r²SCAN run on Y₅Ru in P4/mmm finished: hyperbolic bandwidth = 0.00 eV, average imaginary part of the interband relative permittivity (800–2500 nm) = 41
r²SCAN run on Zr₇Co₂Pt₂ in Imm2 finished: hyperbolic bandwidth = 0.00 eV, average imaginary part of the interband relative permittivity (800–2500 nm) = 50
r²SCAN run on Sr₃CaRh in Ima2 finished: hyperbolic bandwidth = 0.00 eV, average imaginary part of the interband relative permittivity (800–2500 nm) = 31
r²SCAN run on Sc₄PdZn₃ in P4/mmm finished: hyperbolic bandwidth = 0.00 eV, average imaginary part of the interband relative permittivity (800–2500 nm) = 18